When ordered Cd0.75Zn0.25S0.5Te0.5 [P3m1, No. 156] (at 1.5 GPa) is calculated with GGA-PBEsol, the lowest optical phonon at the zone centre (negative if imaginary) is 20.88 cm⁻¹.

When magnesium-site scandium in calcite-type magnesium carbonate is calculated with r²SCAN with HSE06 band edges, the emission width at 300 K (hole capture at charge 0) is 0.71 eV.

We ran r²SCAN on Rh3PdZn4 [P4/mmm, No. 123] and found that its electrons per atom (filled shells, Rh 4d) is 8.7, its band centre from the Fermi level (filled shells, Rh 4d) is -1.96 eV, its electrons per atom (filled shells, Pd 4d) is 9.6, its band centre from the Fermi level (filled shells, Pd 4d) is -3.04 eV, its electrons per atom (filled shells, Zn 3d) is 10 and its band centre from the Fermi level (filled shells, Zn 3d) is -6.84 eV.

We ran r²SCAN on aluminum-site germanium in ZrNbAlC [P-3m1, No. 164] (1 in 8) and found that its lattice constant a is 3.217 Å, its lattice constant c is 14.14 Å, its mean distance from the doped site to its 12 nearest neighbours is 3.068 Å and its change in volume per atom is -0.486 %.

We ran r²SCAN on Ca2MgPd2 [Immm] and found that its energy of formation is -0.66 eV per atom.

We ran r²SCAN on Y5SiS4 [I4/m, No. 87] and found that its absorption of a small sphere in water (400 to 700 nm) is 20 μm²/μm³ and its absorption of a small sphere in water (700 to 1350 nm) is 25 μm²/μm³.

When ZnAlPSe [R3m, No. 160] is calculated with r²SCAN, the strongest Raman line is 437 cm-1, the strongest Raman line percent of area is 37, the strongest Raman line efficiency is 45 ×10⁻⁹ per cm per sr, the total Raman efficiency is 120 ×10⁻⁹ per cm per sr and the mean electronic permittivity is 6.84.

We ran r²SCAN on Fe2Am2O3Se2 [I4/mmm, No. 139] and found that its net moment is 0.44 μB per atom.

When RuPtCuAl [F-43m, No. 216] is calculated with N12, the lowest optical phonon at the zone centre (negative if imaginary) is 146.8 cm⁻¹.

When cubic diamond (carbon) is calculated with optB86b-vdW, the bulk modulus is 437 GPa. In experiments on it, the bulk modulus is 443 GPa (diamond, 298 K).

We ran r²SCAN+rVV10 on Fm-3m ScSb(100) on P4/nmm ThOSe(001), fit 2 and found that its shortest distance across is 3.22 Å and its interface dipole is -0.562 eV.

When Zr2FeZn [P4/mmm] is calculated with r²SCAN, the reflectance (450 nm) is 50 %, the reflectance (550 nm) is 48 %, the reflectance (633 nm) is 49 % and the reflectance (650 nm) is 49 %.

We ran r²SCAN on Ag8MnHf4O4(PO4)7 [P1, No. 1] and found that its shear modulus is 23 GPa and its Young's modulus is 60 GPa.

We ran revTPSS on Cs2SrH4 [I4/mmm, No. 139] and found that its energy of formation is -0.40 eV per atom.

We ran r²SCAN+U on Ca2V(HPO4)2(PO4)·H2O [C2/c, No. 15] and found that its electrons per atom (filled shells, V 3d) is 3.1, its band centre from the valence band top (filled shells, V 3d) is -2.14 eV, its electrons per atom (filled shells, H 1s) is 0.4, its band centre from the valence band top (filled shells, H 1s) is -9.19 eV, its electrons per atom (filled shells, P 3p) is 1.1 and its band centre from the valence band top (filled shells, P 3p) is -6.55 eV.

We ran r²SCAN on SrCu2Au10 [Fmmm, No. 69] and found that its volume is 18.3 Å³ per atom.

When MnAl2O4 (manganese aluminate) [Imma, No. 74] is calculated with HSE, the sizes of the largest moments within atomic spheres (Mn) is 4.15 μB. In experiments on MnAl2O4 (spinel, Fd-3m), the ordered moment is 3.7 μB (for Mn, neutron diffraction).

When NiCu3 [Pm-3m, No. 221] is calculated with r²SCAN, the plasma frequency is 6.24 eV, the rms Fermi velocity is 6.02 ×10⁵ m/s and the resistivity times mean free path is 7.91 ×10⁻¹⁶ Ω m².

We ran r²SCAN on Ag3GeF7 [Cm, No. 8] and found that its highest polar longitudinal frequency is 634 cm-1.

When Ti3Ta3Si4 [Amm2, No. 38] is calculated with r²SCAN, the elastic constant (C11) is 263 GPa, the elastic constant (C12) is 116 GPa, the elastic constant (C13) is 118 GPa, the elastic constant (C22) is 371 GPa, the elastic constant (C23) is 123 GPa and the elastic constant (C33) is 376 GPa.

When Ba3TiMoO8 [R3m] is calculated with r²SCAN, the electron mass (in the ab plane) is 9.2 m_e and the electron mass (along c) is 6.5 m_e.

We ran HSE on Ba2FeWO6 [R-3m, No. 166] and found that its theoretical band gap is 2.33 eV.

We ran r²SCAN on ordered Cd0.75Zn0.25S0.25Te0.75 [R3m, No. 160] and found that its mean electron mass is 0.11 electron masses.

When the tantalum carbide (100)/scandium niobate (010) interface is calculated with r²SCAN+rVV10, the shortest distance across is 2.17 Å and the interface dipole is 0.225 eV.